According to HSE06 hybrid DFT, Li2MoO6Zr [R3] has a unit cell volume (hexagonal axes, Z = 3) of 320.7 Å³.
At the r2SCAN+rVV10 level, BeCu3I5 [C222] shows a unit cell volume (36 atoms) of 1012 Å³.
At the r2SCAN meta-GGA level, CsLiNpS3 [Cmcm] shows a cell volume of 656.2 Å³ and a number of atoms in the cell of 24.
At the r2SCAN+rVV10 level, Br6MgMn [R3] shows a unit cell volume (hexagonal axes, 24 atoms) of 654.2 Å³.
According to r2SCAN meta-GGA, TaRh2Pt4 [C2/m] has a conventional cell volume (Z = 2) of 210.8 Å³ and a volume per atom of 15.06 Å³.
According to r2SCAN meta-GGA, Ga3Mg2Ru [P6_3/mmc] has a cell volume of 198.1 Å³ and a number of atoms in the cell of 12.
At the DFT (PBEsol) level, GaLaSe2 [Pmn2_1] shows a unit cell volume of 191.4 Å³ and a number of atoms in the cell of 8.
According to DFT (PBEsol), NaBaCeAsO6 [F-43m] has a unit cell volume of 537.5 Å³ and a number of atoms in the cell of 40.
According to SevenNet-l3i5+D3(BJ) (machine-learned potential), HfSi5C6 [P3m1] has a unit cell volume of 133.7 Å³ and a number of atoms in the cell of 12.
According to r2SCAN meta-GGA, CoNiPd2 [P4/mmm] (remark: doubtful: it relaxed to a cell whose proportions differ from the given one's by over 8%) has a unit cell volume (Z = 1) of 52.61 Å³.
At the r2SCAN meta-GGA level, MnSb5Zr3 [P6_3/mcm] shows a unit-cell volume (Z = 2) of 409.9 Å³.
At the HSE12s level, CPbSi [P-3m1] shows a unit-cell volume (6 atoms) of 128.1 Å³ and a volume per atom of 21.35 Å³.
According to r2SCAN+U, Ba3Mn2Ta2O12 [Pn-3m] has a conventional cell volume of 489.8 Å³ and a number of atoms in the cell of 38.
According to r2SCAN meta-GGA, Cd2GaI3Te2 [P3m1] has a volume of the unit cell of 284.9 Å³ and a number of formula units Z of 1.
According to r2SCAN+rVV10, Ge2LuO7Sc [C2] has a volume of the unit cell of 281.6 Å³, a number of atoms in the cell of 22 and a volume per atom of 12.80 Å³.
According to r2SCAN+rVV10, AgGaSi2P4 [I-4] has a volume of the conventional unit cell of 310.1 Å³, a number of atoms in the cell of 16 and a volume per atom of 19.38 Å³.
At the DFT (PBEsol) level, IrPdPt2Si4 [Pm] shows a unit cell volume of 116.7 Å³, a number of formula units Z of 1 and a volume per atom of 14.59 Å³.
At the r2SCAN meta-GGA level, FeO16Zr7 [P1] shows a conventional cell volume of 269.3 Å³ and a number of formula units Z of 1.
At the r2SCAN meta-GGA level, EuTi2Ir2 [I4/mmm] shows a unit cell volume of 197.2 Å³ and a number of formula units Z of 2.
At the r2SCAN meta-GGA level, rhombohedral LiO12P3Ti2 shows a volume of the conventional unit cell (hexagonal axes, Z = 6) of 1314 Å³.
At the r2SCAN meta-GGA level, MgO4SiZn [Imma] shows a cell volume V (Z = 4) of 266.3 Å³.
At the r2SCAN meta-GGA level, BaLaPd2 [P2_1/m] shows a unit cell volume (8 atoms) of 225.6 Å³ and a volume per atom of 28.20 Å³.
According to DFT (PBEsol), N2OSiTi [Cm] has a unit cell volume (Z = 4) of 261.6 Å³.
At the DFT (PBEsol) level, AsIn6P2Sb3 [P3m1] shows a unit cell volume (Z = 1) of 364.0 Å³.